DFT results

Crystal  Symmetry  Method  Magnetic moment per atom [μB/atom]
MnV2Se4  C2/m  r²SCAN  0.0
CuSe2O5  C2/c  r2SCAN+rVV10  0.0
monoclinic GdMoO₅  No. 14  r²SCAN  0.0
trigonal KNiPuBr₆  No. 163  r2SCAN+U  0.0
rhombohedral Rb₃Ce₃InS₈  No. 166  r2SCAN+rVV10  0.0
Na2MnSnI6  R3  PBEsol  0.5
monoclinic Al₂AmCl₈  No. 13  r2SCAN+rVV10  0.6
tetragonal PuNiAsN  No. 129  r²SCAN  0.0
cubic Co₇Cu  No. 225  LDA (VWN)  1.3
rhombohedral LiTl₃U₃S₈  No. 166  r2SCAN+rVV10  0.0
monoclinic SrLa₃Cr₄O₁₂  No. 8  r²SCAN  0.0
cubic Ce₂Pd₂₁Si₆  No. 225  r²SCAN  0.1